* Hf₃PdC (Cmcm): r²SCAN Bader partial charge averaged over Hf sites 1.47 e, Bader partial charge averaged over Pd sites -2.09 e, Bader partial charge averaged over C sites -2.31 e
* Sc₂MnCo₅B₂ (P4/mbm): r²SCAN Bader partial charge averaged over Sc sites 1.54 e, Bader partial charge averaged over Mn sites 0.37 e, Bader partial charge averaged over Co sites -0.45 e, Bader partial charge averaged over B sites -0.60 e